{"formula": "orthorhombic B4TcV3", "sg": "Imm2", "xc": "DFT-r2SCAN", "total spin moment [μB/formula unit]": 0.00}
{"formula": "orthorhombic ILuTe", "sg": "Cmcm", "xc": "r2SCAN+rVV10", "total magnetic moment [μB/formula unit]": 0.00}
{"formula": "Fe13Pt3", "sg": "Amm2", "xc": "DFT-r2SCAN", "total spin moment per formula unit [μB]": 38.38}
{"formula": "BaPb2I6", "sg": "R-3m", "xc": "HSE06+D3", "total magnetic moment per formula unit [μB]": 0.00}
{"formula": "monoclinic AuO3Zn2", "sg": "C2/m", "xc": "DFT-r2SCAN", "total spin moment [μB/formula unit]": 0.00}
{"formula": "cubic Cl8InNa6", "sg": "Fm-3m", "xc": "DFT-r2SCAN", "magnetic moment [μB/formula unit]": 0.00}
{"formula": "monoclinic FeGdLaSi2", "sg": "C2/m", "xc": "DFT-PBE", "total spin moment [μB per formula unit]": 7.22}
{"formula": "Fr3RbPt2BiSb3", "sg": "Pm", "xc": "r2SCAN+rVV10", "magnetic moment [μB per formula unit]": 0.00}
{"formula": "cubic Al2CY6", "sg": "Fm-3m", "xc": "DFT-r2SCAN", "net magnetic moment [μB per formula unit]": 0.00}
{"formula": "orthorhombic lanthanum indate", "xc": "HSEsol", "total spin moment [μB per formula unit]": 0.00}
{"formula": "spinel Al5CuS8", "xc": "DFT-r2SCAN", "magnetic moment per formula unit [μB]": 0.00}
{"formula": "Ti4Cr3N7", "sg": "C2/m", "xc": "DFT-PBEsol", "remark": "another spin order may be lower", "magnetic moment [μB/formula unit]": 5.71}
{"formula": "monoclinic molybdenum(VI) oxide", "sg": "P21", "xc": "r2SCAN+D4", "total magnetic moment [μB per formula unit]": 0.00}
{"formula": "cubic Fe3LuScV", "sg": "P213", "xc": "DFT-r2SCAN", "total spin moment per formula unit [μB]": 2.99}
{"formula": "monoclinic Mg5O6Zn", "sg": "C2/m", "xc": "DFT-r2SCAN", "total magnetic moment per formula unit [μB]": 0.00}
{"formula": "half-Heusler MnPtSn", "xc": "LAK", "total magnetic moment [μB per formula unit]": 3.9}